* KEuO2 (space group #166): HSE06 hybrid DFT V/N 16.9 A^3/atom
* Li5Fe3Ga2O10 (space group Pm): r²SCAN+U calculated direct gap Eg^dir 3.46 eV
* Lu2MgSe4 (space group Imma): r²SCAN+rVV10 density 6.67 g/cm³, ΔE vs. competing phases 39 meV atom⁻¹, atomisation energy per atom 4.99 eV/atom
* KNaBa2V2O8 (space group P-3m1): r2SCAN meta-GGA V/N 16.1 A^3/atom
* TaVC2 (space group #164): r2SCAN meta-GGA frequency of the lowest Γ-point optical mode (negative values denote imaginary frequencies) 128.2 cm^-1, ρab (phonon-limited, 300 K) 43.03 μΩ cm, c-axis ρe-ph at room temperature 19.71 μΩ cm, total EPC strength λ 0.564, electron mean free path λ (300 K) 3.545 nm
* 2H-YCuO2: r2SCAN meta-GGA density 5.00 g/cm³, ΔE vs. competing phases 18 meV atom⁻¹, atomisation energy per atom 6.02 eV/atom
* Cu2MgZrO4 (space group #164): r²SCANh net magnetic moment μ 0.00 μB per atom
* KYS2 (space group #166): DFT-LDA Voigt–Reuss–Hill shear modulus 33.23 GPa, Hill-averaged Young's modulus 82.37 GPa, single-crystal elastic constant C11 105.5 GPa, single-crystal elastic constant C12 28.52 GPa, single-crystal elastic constant C13 30.78 GPa
* ScYGaN3 (space group P3m1): PBEsol on HSE06 bands+SOC electron mobility averaged over all directions at room temperature 303.4 cm²/Vs, μe,ab (300 K) 302.8 cm²/Vs, electron mobility along the c axis at room temperature 304.8 cm²/Vs, μp at room temperature (isotropic average) 148.7 cm²/Vs, basal-plane hole mobility at room temperature 64.62 cm²/Vs, hole mobility along the c axis at room temperature 316.9 cm²/Vs
* LuAgPo2 (space group #156): r²SCAN with spin-orbit coupling r²SCAN single-axis weight of the spin polarisation at the bottom of the conduction band 50 %, r2SCAN spin splitting at the conduction band minimum 35 meV, r²SCAN spin-splitting energy ΔE at the VBM 1 meV, linear spin-splitting coefficient at the conduction band minimum (r2SCAN) 2.20 eV Å, r²SCAN linear spin-splitting constant α_VBM 0.05 eV Å
* Sc6NiSi2 (space group I4/mcm): DFT (PBE) density 3.54 g/cm³, ΔE vs. competing phases 111 meV atom⁻¹, atomisation energy per atom 4.76 eV/atom, total DOS at the Fermi energy 1.75 per eV per atom
* ordered KLiTe0.75S0.25 (space group #107): DFT (PBEsol) Voigt–Reuss–Hill shear modulus 13.10 GPa, Hill-averaged Young's modulus 32.47 GPa, highest Γ-point phonon frequency of the simulation cell 369.1 cm^-1, enthalpy of mixing ΔH_mix from the P4/nmm end members KLiTe and KLiS 19.09 meV atom⁻¹, VRH Poisson's ratio 0.239, aggregate compressional wave velocity VP 3.547 km s⁻¹
* YTeSe (space group #71): r²SCAN+rVV10, for its lowest face γs 0.47 J/m2, Φ 5.04 eV
* magnesium aluminum oxide spinel, -3% biaxial strain in the (001) plane: PET-OMAD-S+D3(BJ) (machine-learned potential) strain energy Es 13.86 meV atom⁻¹, mean in-plane stress σ∥ (positive = tensile) -8.164 GPa
* Hf2TiCN2 (space group #156): PET-OMat-S (machine-learned potential) bulk modulus 239 GPa
* PrCo5P3 (space group #63): DFT (PBE) density 7.44 g/cm³, total DOS at the Fermi energy 0.76 per eV per atom